Calculated properties

When Sc6Ni2Au [Immm] is calculated with DFT (r2SCAN), the energy above hull is 22 meV/atom, the cohesive energy is 4.54 eV/atom, the states at Fermi level is 1.03 per eV per atom, the unenhanced Sommerfeld coefficient is 21.87 mJ/(mol K²), the density is 5.53 g/cm³ and the formation energy with spin-orbit coupling is -0.454 eV/atom.
When CaPt2GaGe [P4/nmm] is calculated with DFT (r2SCAN), the energy above hull is 32 meV/atom, the cohesive energy is 4.90 eV/atom, the states at Fermi level is 0.41 per eV per atom, the unenhanced Sommerfeld coefficient is 4.80 mJ/(mol K²), the density is 10.18 g/cm³ and the formation energy with spin-orbit coupling is -0.851 eV/atom.
When Ti2WPd [P4/mmm] is calculated with DFT (r2SCAN), the energy above hull is 66 meV/atom, the cohesive energy is 5.65 eV/atom, the states at Fermi level is 0.61 per eV per atom, the unenhanced Sommerfeld coefficient is 5.80 mJ/(mol K²), the density is 10.31 g/cm³ and the formation energy with spin-orbit coupling is -0.275 eV/atom.
When Hf4Fe3Zn [P4/mmm] is calculated with DFT (r2SCAN), the energy above hull is 56 meV/atom, the cohesive energy is 5.28 eV/atom, the states at Fermi level is 0.47 per eV per atom, the unenhanced Sommerfeld coefficient is 8.80 mJ/(mol K²), the density is 12.16 g/cm³ and the formation energy with spin-orbit coupling is -0.173 eV/atom.
When Zr3Pd12Al [P4/mmm] is calculated with DFT (r2SCAN), the energy above hull is 0.0 meV/atom, the cohesive energy is 5.17 eV/atom, the states at Fermi level is 0.12 per eV per atom, the unenhanced Sommerfeld coefficient is 4.5 mJ/(mol K²) and the density is 10.49 g/cm³.
When CeCu4Al8 [I4/mmm] is calculated with DFT (r2SCAN), the energy above hull is 0.0 meV/atom, the cohesive energy is 4.05 eV/atom, the states at Fermi level is 0.29 per eV per atom, the unenhanced Sommerfeld coefficient is 9.0 mJ/(mol K²) and the density is 5.10 g/cm³.
When MgCu6Al6 [Immm] is calculated with DFT (r2SCAN), the energy above hull is 23 meV/atom, the cohesive energy is 3.81 eV/atom, the states at Fermi level is 0.28 per eV per atom, the unenhanced Sommerfeld coefficient is 8.6 mJ/(mol K²) and the density is 5.22 g/cm³.
We ran DFT (r2SCAN) on Y2FeAlC [P4/mmm] and found that its energy above hull is 77 meV/atom, its cohesive energy is 5.18 eV/atom, its states at Fermi level is 0.44 per eV per atom, its unenhanced Sommerfeld coefficient is 5.15 mJ/(mol K²) and its density is 4.82 g/cm³.